Simulation summary

crystal & space group & theory & spacing between the uppermost valence band and the next one of like spin [eV] \\
\hline
K2Cu2PuSe4 & C2/m, monoclinic & r2SCAN+rVV10 & 0.09 \\
Tl3FeF6 & P2_1/c, monoclinic & r2SCAN+U & 0.00 \\